According to revPBE, rutile TiO2 (P42/mnm, no. 136) has a cell volume of 65.04 Å³, a number of atoms in the cell of 6 and a volume per atom of 10.84 Å³.
According to hybrid DFT (HSE06), MgB2Te4 (I4/m, no. 87) has a cell volume of 369.3 Å³ and a number of formula units Z of 2.
According to DFT (PBE), Cd3Hg2S3Se2 (R3m, no. 160) has a cell volume (hexagonal axes, 30 atoms) of 834.7 Å³.
According to DFT (PBEsol), ScNi4Al (Cmmm) has a cell volume of 154.5 Å³ and a number of atoms in the cell of 12.
At the hybrid DFT (HSE06) level, Li3BN2 (P42/mnm, no. 136) shows a cell volume of 110.5 Å³ and a number of atoms in the cell of 12.
According to SevenNet-l3i5 (machine-learned potential), Yb2NiPdSb2 (P-4m2) has a cell volume of 138.5 Å³ and a number of atoms in the cell of 6.
According to r²SCAN+U, NaAgPuCl5 (C2/c, no. 15) has a cell volume (Z = 4) of 949.1 Å³.
According to MACE-MPA-0 (machine-learned potential), Rb2WCl6 (Fm-3m, no. 225) has a cell volume (36 atoms) of 1094 Å³.